Computed values

We ran GGA-PBEsol on Hf3Ti2GeB8 in P-6m2 and found that its total magnetic moment per formula unit is 0.00 μB.
When Al3 Ir2 Mn1 in P4/mmm, tetragonal is calculated with SOGGA (remark: other calculations of this phase find no net moment), the total magnetic moment is 1.58 μB per formula unit.
We ran r²SCAN on YHfN2 in R-3m and found that its magnetic moment per formula unit is 0.00 μB.
We ran r²SCAN on plumbous bromide (PbBr2) in P6_3/m, hexagonal and found that its net magnetic moment is 0.00 μB per formula unit.
We ran r2SCAN+rVV10 on H10 Hf7 O12 Ta7 in P-4m2, tetragonal and found that its net magnetic moment is 0.00 μB/formula unit.
We ran r²SCAN on F6 Re1 Sr1 in R-3, rhombohedral and found that its net moment m per formula unit is 0.00 Bohr magnetons.
When AlHTe in C2/m is calculated with r2SCAN+rVV10, the net moment m per formula unit is 0.00 Bohr magnetons.
When GeTaO4 in Pnna is calculated with r²SCAN, the net moment per formula unit is 0.00 μB.
When CaLaRu2O6 in Fm-3m is calculated with GGA-PBE (remark: another spin order may be lower), the magnetic moment per formula unit is 2.84 μB.
When PdAg7 in Fm-3m is calculated with r2SCAN+rVV10, the magnetic moment per formula unit is 0.00 μB.
When Cr1 Cs1 O6 Te1 in P312, trigonal is calculated with r²SCAN, the magnetic moment is 0.00 μB per formula unit.
When θ-triiron carbide is calculated with GGA-PBEsol, the total spin moment per formula unit is 4.88 μB.